Computed values

DFT (r2SCAN) run on LiEuO2 [Pnma], at 300 K finished: lattice thermal conductivity (a) = 3.3 W/(m K), lattice thermal conductivity (b) = 3.6 W/(m K), lattice thermal conductivity (c) = 2.9 W/(m K)
hybrid DFT (HSE06) run on trigonal Ba4Lu4HfO12 [P-3] finished: calculated band gap = 5.45 eV
hybrid DFT (HSE06) run on orthorhombic YVS3 [Pnma] finished: calculated band gap = 1.11 eV
r²SCAN+rVV10 run on monoclinic Zr4Te5Se [C2/m] finished: volume = 27.2 Å³ per atom